Computed values

[r²SCAN] Rb₂PaTaO₆ [P4mm, tetragonal]: E_hull = 12 meV per atom, cohesive energy = 6.38 eV per atom, density ρ = 7.40 g/cm³, formation energy E_f calculated with spin–orbit coupling (SOC) = -3.101 eV per atom